Formula & Symmetry & Theory & Remark & Result \\
\hline
Ba4Sr3MgSn4 & Pm & PET-OMat-S (machine-learned potential) & - & conventional cell volume 477.6 Å³; number of atoms in the cell 12 \\
Ga₃MoNbTi₃ & P4mm & DFT-PBEsol & - & conventional cell volume 125.7 Å³; number of atoms in the cell 8; volume per atom 15.71 Å³ \\
silica (SiO₂) & I4₁/amd & DFT-PBE & - & conventional cell volume 106.0 Å³; number of formula units Z 4 \\
RhBaSi & P2₁3 & CHGNet 0.3.0 (machine-learned potential) & - & conventional cell volume (Z = 4) 297.9 Å³; volume per atom 24.83 Å³ \\
YbKF₃ & Pm3̄m & DFT (r2SCAN) & - & conventional cell volume (5 atoms) 91.90 Å³ \\
Lu2Bi2Ti3O12 & P21/c & r2SCAN+U & - & conventional cell volume 462.5 Å³; number of atoms in the cell 38; volume per atom 12.17 Å³ \\
CuAgZnSnS4 & I-4 & PET-MAD-S 1.6 (machine-learned potential) & - & conventional cell volume 341.9 Å³; number of formula units Z 2; volume per atom 21.37 Å³ \\
Be₂Nb₄ZrSi & I4/mcm & DFT (r2SCAN) & - & conventional cell volume 501.8 Å³; number of atoms in the cell 32 \\
Al₄CuRu & I422 & SevenNet-0 (machine-learned potential) & - & conventional cell volume (Z = 2) 185.6 Å³ \\
Al₄P₂AsSb & Cm & PET-OMAD-S (machine-learned potential) & - & conventional cell volume 367.9 Å³; number of atoms in the cell 16 \\
SnCu₂Ag & P4mm & DFT-PBEsol & - & conventional cell volume 63.25 Å³; number of atoms in the cell 4 \\
CuScSe₂ & C2/m & hybrid DFT (HSE06) & - & conventional cell volume 336.9 Å³; number of formula units Z 4 \\
VZrSi₂ & P4/mmm & DFT (LDA) & - & conventional cell volume 65.66 Å³; number of formula units Z 1; volume per atom 16.41 Å³ \\
Si₃Ge & Fm3̄m & DFT (r2SCAN) & - & conventional cell volume 248.8 Å³; number of atoms in the cell 16; volume per atom 15.55 Å³ \\
CdCu₂Pr₂ & C2/m & DFT (r2SCAN) & - & conventional cell volume 468.8 Å³; number of atoms in the cell 20 \\
V₅Ge₃ & I4/mcm & DFT (r2SCAN) & - & conventional cell volume 443.2 Å³; number of formula units Z 4 \\
BiPb₂O₆ & P4₂/mnm & DFT (r2SCAN) & - & conventional cell volume (Z = 2) 261.4 Å³ \\
strontium thioaluminate (SrAl₂S₄) & Cccm & DFT-PBEsol & - & conventional cell volume (28 atoms) 640.1 Å³; volume per atom 22.86 Å³ \\
Al₃GaN₃Sb & Cm & r2SCAN+SOC & - & conventional cell volume 252.4 Å³; number of formula units Z 2 \\
Fe₄Ti₃ & I4/mmm & DFT-PBEsol & doubtful & conventional cell volume 178.5 Å³; number of atoms in the cell 14 \\
TiNiCu & P4/nmm & DFT (r2SCAN) & - & conventional cell volume 75.96 Å³; number of atoms in the cell 6 \\
SnO2 & Pbca & r2SCAN+rVV10 & - & conventional cell volume 260.4 Å³; number of atoms in the cell 24 \\
GaAs & P42/mnm & DFT (LDA) & - & conventional cell volume (8 atoms) 188.7 Å³ \\
CdLiCl₃ & Pm3̄m & MACE-MPA-0 (machine-learned potential) & - & conventional cell volume 141.7 Å³; number of formula units Z 1 \\
Ca4Ag3AuPb8 & I-42m & DFT-PBEsol & - & conventional cell volume 820.2 Å³; number of atoms in the cell 32 \\
ScAlO3 & R-3 & DFT (LDA) & - & conventional cell volume (hexagonal axes) 293.5 Å³; number of formula units Z 6 \\
Pb₃SnSTe₃ & P3m1 & DFT (r2SCAN) & - & conventional cell volume 325.7 Å³; number of formula units Z 1 \\
LiNa₂SbS₄ & P4̄2m & DFT (r2SCAN) & - & conventional cell volume (8 atoms) 293.8 Å³ \\
GST (Ge₂Sb₂Te₅) & Cm & DFT-PBE & - & conventional cell volume (Z = 2) 580.5 Å³; volume per atom 32.25 Å³ \\
lithium thiophosphate (Li₃PS₄) & I4̄2m & DFT (r2SCAN) & - & conventional cell volume (16 atoms) 312.6 Å³; volume per atom 19.54 Å³ \\
L10 NiPt & P4/mmm & DFT (r2SCAN) & - & conventional cell volume (Z = 1) 26.24 Å³ \\
Bi₅Sn₂Ga₂Zn₂Sb & C2 & DFT-PBEsol & - & conventional cell volume (24 atoms) 788.4 Å³; volume per atom 32.85 Å³ \\